First-principles data

compound & method & remark & result \\
\hline
Fm-3m Na2Te(110) on R-3m KPrS2(10-14) & r²SCAN+rVV10 with HSE06 band edges & 4f levels left out & ΔE$_{v}$ (Na$_{2}$Te relative to KPrS$_{2}$) 0.488 eV; ΔE$_{c}$ (Na$_{2}$Te relative to KPrS$_{2}$) 0.132 eV \\
trigonal BaMg$_{2}$Sb$_{2}$ (0001) on rhombohedral double perovskite Ba$_{2}$BiSbO$_{6}$ (0001) & r²SCAN+rVV10 with HSE06 band edges & - & ΔE$_{v}$ (BaMg$_{2}$Sb$_{2}$ relative to Ba$_{2}$BiSbO$_{6}$) 1.51 eV \\
tetragonal SnO$_{2}$ (110) on tetragonal GeO$_{2}$ (100) & r²SCAN+rVV10 with HSE06 band edges & - & ΔE$_{v}$ (SnO$_{2}$ relative to GeO$_{2}$) 0.04 eV; ΔE$_{c}$ (SnO$_{2}$ relative to GeO$_{2}$) -0.86 eV \\
cubic ThO$_{2}$ (110) on tetragonal ZnSiAs$_{2}$ (110) & r²SCAN+rVV10 with HSE06 band edges & - & ΔE$_{v}$ (ThO$_{2}$ relative to ZnSiAs$_{2}$) -3.60 eV; ΔE$_{c}$ (ThO$_{2}$ relative to ZnSiAs$_{2}$) 0.738 eV \\
cubic BeSe (110) on InSe (0001) (P6$_{3}$/mmc) & r²SCAN+rVV10 with HSE06 band edges & - & ΔE$_{v}$ (BeSe relative to InSe) -0.571 eV; ΔE$_{c}$ (BeSe relative to InSe) 1.64 eV \\
Fm-3m SrCl2(110) on Pnma SrY2O4(001) & r²SCAN+rVV10 with HSE06 band edges & - & ΔE$_{v}$ (SrCl$_{2}$ relative to SrY$_{2}$O$_{4}$) -0.769 eV; ΔE$_{c}$ (SrCl$_{2}$ relative to SrY$_{2}$O$_{4}$) 0.577 eV \\
Pnma BaCu2Se2(001) on P-4m2 HgCdTe2(112) [zincblende (110)] & r²SCAN+rVV10 with HSE06 band edges & - & ΔE$_{v}$ (BaCu$_{2}$Se$_{2}$ relative to HgCdTe$_{2}$) 0.445 eV; ΔE$_{c}$ (BaCu$_{2}$Se$_{2}$ relative to HgCdTe$_{2}$) 1.70 eV \\
layered hexagonal MgMoN$_{2}$ (10$\bar{1}$2) on hexagonal WSe$_{2}$ (0001), fit 2 & r²SCAN+rVV10 with HSE06 band edges & - & ΔE$_{v}$ (MgMoN$_{2}$ relative to WSe$_{2}$) 0.528 eV; ΔE$_{c}$ (MgMoN$_{2}$ relative to WSe$_{2}$) 0.391 eV \\
chalcopyrite CuAlTe$_{2}$ (110) on tetragonal CdSnP$_{2}$ (110) & HSE06 & not checked against measurements & ΔE$_{v}$ (CuAlTe$_{2}$ relative to CdSnP$_{2}$) 0.37 eV; ΔE$_{c}$ (CuAlTe$_{2}$ relative to CdSnP$_{2}$) 1.28 eV \\
I-4 BPO4(100) on I-4 BAsO4(100) & r²SCAN+rVV10 with HSE06 band edges & - & ΔE$_{v}$ (BPO$_{4}$ relative to BAsO$_{4}$) -0.0882 eV; ΔE$_{c}$ (BPO$_{4}$ relative to BAsO$_{4}$) 2.80 eV \\
rhombohedral Ba$_{3}$Nb$_{2}$O$_{8}$ (0001) on cubic Si (111) & r²SCAN+rVV10 with HSE06 band edges & - & ΔE$_{v}$ (Ba$_{3}$Nb$_{2}$O$_{8}$ relative to Si) -0.927 eV; ΔE$_{c}$ (Ba$_{3}$Nb$_{2}$O$_{8}$ relative to Si) 4.15 eV \\
orthorhombic ZnSiN$_{2}$ (010) on orthorhombic Sr$_{2}$Si (100) & r²SCAN+rVV10 with HSE06 band edges & - & ΔE$_{v}$ (ZnSiN$_{2}$ relative to Sr$_{2}$Si) -2.06 eV; ΔE$_{c}$ (ZnSiN$_{2}$ relative to Sr$_{2}$Si) 2.03 eV \\